Calculated properties

r2SCAN+rVV10 run on Ba8Rh3Pt (R-3m) finished: optical absorption per unit volume of a small spherical particle in water between 400 and 700 nm = 23 μm²/μm³, optical absorption per unit volume of a small spherical particle in water between 700 and 1350 nm = 8.6 μm²/μm³